First-principles data

We ran r²SCAN+rVV10 on CaBiInBr₆ (space group P3̄1c, No. 163) and found that its conventional cell volume (18 atoms) is 648.4 Å³.
When orthorhombic SiP2 (space group Pnma) is calculated with MACE-MPA-0+D3(BJ) (machine-learned potential), the conventional cell volume (24 atoms) is 461.5 Å³.
We ran r²SCAN on SrPdAu₄ (space group F4̄3m, No. 216) and found that its conventional cell volume (24 atoms) is 481.4 Å³.
We ran GGA-PBEsol on MgNi₃ (space group P6₃/mmc, No. 194) and found that its conventional cell volume is 94.01 Å³ and its number of atoms in the cell is 8.
When LaRh₆Sn₃Si (space group P6̄m2, No. 187) is calculated with r²SCAN, the conventional cell volume (Z = 1) is 191.7 Å³.
We ran r²SCAN+rVV10 on Bi₈Te₉ (space group R3̄m, No. 166) and found that its conventional cell volume (hexagonal axes, 51 atoms) is 1783 Å³.
We ran vdW-DF-cx on CdHgPBr (space group Pmm2, No. 25) and found that its conventional cell volume (4 atoms) is 117.3 Å³.
When VNb₃ (space group P4/mmm, No. 123) is calculated with GGA-PBEsol, the conventional cell volume is 65.79 Å³ and the number of formula units Z is 1.
We ran GGA-PBEsol on Pt₆InGe (space group I4̄2m, No. 121) and found that its conventional cell volume (16 atoms) is 248.2 Å³.
We ran GGA-PBEsol on SnWO₅ (space group I4mm, No. 107) and found that its conventional cell volume is 261.7 Å³ and its number of formula units Z is 2.
We ran GGA-PBEsol on Y₂Se₃ (space group Fddd, No. 70) and found that its conventional cell volume (80 atoms) is 2233 Å³.
We ran r²SCAN on Ba₃MgAu₅ (space group Pmmn, No. 59) and found that its conventional cell volume (36 atoms) is 1041 Å³.
We ran r²SCAN on CaLa3Ru (space group Cm) and found that its conventional cell volume is 728.0 Å³ and its number of formula units Z is 4.
We ran GGA-PBEsol on RuRhAg2 (space group P4/mmm) and found that its conventional cell volume is 60.81 Å³ and its number of atoms in the cell is 4.
When BeSe (space group P3̄m1, No. 164) is calculated with r²SCAN+D3(BJ), the conventional cell volume is 72.91 Å³, the number of atoms in the cell is 4 and the volume per atom is 18.23 Å³.
We ran r²SCAN on AgTiS2 (space group R-3m) and found that its conventional cell volume (hexagonal axes, Z = 3) is 231.0 Å³.
We ran SevenNet-0 (machine-learned potential) on TlFeBr₃ (space group Pnma, No. 62) and found that its conventional cell volume is 585.4 Å³ and its number of formula units Z is 4.
We ran HSEsol on InAsO₃ (space group Pnma, No. 62) and found that its conventional cell volume is 242.2 Å³, its number of formula units Z is 4 and its volume per atom is 12.11 Å³.
When CoPt2Al4 (space group R-3m) is calculated with MACE-MPA-0 (machine-learned potential), the conventional cell volume (hexagonal axes) is 312.9 Å³ and the number of atoms in the cell is 21.
When HfTaCSi (space group P4/mmm) is calculated with MACE-MPA-0 (machine-learned potential), the conventional cell volume (Z = 1) is 59.25 Å³.
When NH₄CuSO₃ (space group R3̄, No. 148) is calculated with r²SCAN+U, the conventional cell volume (hexagonal axes) is 624.0 Å³, the number of atoms in the cell is 60 and the volume per atom is 10.40 Å³.
When La4Co2Fe2O11 (space group Pm) is calculated with r²SCAN, the conventional cell volume is 241.3 Å³ and the number of formula units Z is 1.
We ran HSEsol+SOC on HfTaNbIr (space group F-43m) and found that its conventional cell volume is 269.6 Å³ and its number of formula units Z is 4.
We ran GGA-PBEsol on ScPb₂NbO₆ (space group Amm2, No. 38) and found that its conventional cell volume is 274.3 Å³ and its number of atoms in the cell is 20.